First-principles data

| Crystal | Space group | Case | Theory | Result |
|---|---|---|---|---|
| CaLa₂Cu | P4/mmm | - | WC | density of states within about 0.2 eV of the Fermi level 1.312 states/eV per atom |
| Ba₂Zn₄Al₂SiGe | Amm2 | -2.25% uniaxial deformation along [001] | HSE | density of states within about 0.2 eV of the Fermi level 0.323 states/eV per atom |
| Ti4ZnInO2 | P-6m2 | - | vdW-DF3-opt1 | density of states within about 0.2 eV of the Fermi level 0.665 states/eV per atom |
| HfTa₂VC₂ | Pm | - | HSE | density of states within about 0.2 eV of the Fermi level 0.425 states/eV per atom |
| ordered NiZr₀.₅Ti₀.₅ | C2/m | P = 5 GPa | GGA-PBEsol | density of states within about 0.2 eV of the Fermi level 0.676 states/eV per atom |
| Sc3SnO | Pm-3m | - | r²SCAN | density of states within about 0.2 eV of the Fermi level 0.954 states/eV per atom |
| MgLaPd₂Ga | I4̄m2 | - | DFT-LDA | density of states within about 0.2 eV of the Fermi level 0.555 states/eV per atom |
| Ga₃BN₃P | Cm | - | vdW-DF-C09 | density of states within about 0.2 eV of the Fermi level 0.030 states/eV per atom |
| Y4RuAg3 | P4/mmm | - | rev-vdW-DF2 | density of states within about 0.2 eV of the Fermi level 0.756 states/eV per atom |
| zirconium monosulfide | P4/nmm | +2% uniaxial deformation along [100] | DFT-LDA | density of states within about 0.2 eV of the Fermi level 0.641 states/eV per atom; mean Fermi velocity 5.275 10⁵ m/s; energy relative to the unstrained cell 1.938 meV/atom; uniaxial stress, positive in tension 2.090 GPa |
| Ta₄SiC₂As | P6̄m2 | - | r2SCAN+SOC | density of states within about 0.2 eV of the Fermi level 0.234 states/eV per atom |
| CuSn₅Sb₄ | I4/mmm | - | GGA-PBEsol | density of states within about 0.2 eV of the Fermi level 0.558 states/eV per atom |